DFT results

Crystal; Symmetry; Method; Result
monoclinic Mg4PtAg; C2/m; r²SCAN; "average Bader charge of Mg 1.46 e; average Bader charge of Pt -3.50 e; average Bader charge of Ag -2.33 e"
orthorhombic Nb6ZnSn; Cmmm; r²SCAN; "average Bader charge of Nb 0.29 e; average Bader charge of Zn -0.71 e; average Bader charge of Sn -1.02 e"
tetragonal URuSb2; P4/nmm; r²SCAN; "average Bader charge of U 1.49 e; average Bader charge of Ru -0.69 e; average Bader charge of Sb -0.40 e"
monoclinic HfZn11Al; C2/m; r²SCAN; "average Bader charge of Hf 1.42 e; average Bader charge of Zn -0.23 e; average Bader charge of Al 1.15 e"
BaCu3InS4; Ama2; r²SCAN; "average Bader charge of Ba 1.49 e; average Bader charge of Cu 0.44 e; average Bader charge of In 1.31 e; average Bader charge of S -1.03 e"
Ba3Pt2Zn; Pnma; r²SCAN; "average Bader charge of Ba 1.13 e; average Bader charge of Pt -1.65 e; average Bader charge of Zn -0.08 e"
NbNi12Ge3; P4/mmm; r²SCAN; "average Bader charge of Nb 1.29 e; average Bader charge of Ni -0.15 e; average Bader charge of Ge 0.19 e"
CeIr2Si; I41/amd; r²SCAN; "average Bader charge of Ce 1.64 e; average Bader charge of Ir -1.47 e; average Bader charge of Si 1.30 e"
orthorhombic BaCl2·H2O; Pnma; r²SCAN; "average Bader charge of Ba 1.64 e; average Bader charge of O -1.24 e; average Bader charge of H 0.61 e; average Bader charge of Cl -0.81 e"
NbMnRuSn; F-43m; r²SCAN; "average Bader charge of Nb 0.90 e; average Bader charge of Mn 0.25 e; average Bader charge of Ru -1.07 e; average Bader charge of Sn -0.08 e"
AlMoO(PO4)2; P4/ncc; r2SCAN+U; "average Bader charge of Al 2.61 e; average Bader charge of Mo 2.68 e; average Bader charge of P 3.93 e; average Bader charge of O -1.46 e"
cubic CsNbN2; Fd-3m; r²SCAN; "average Bader charge of Cs 0.81 e; average Bader charge of Nb 2.35 e; average Bader charge of N -1.58 e"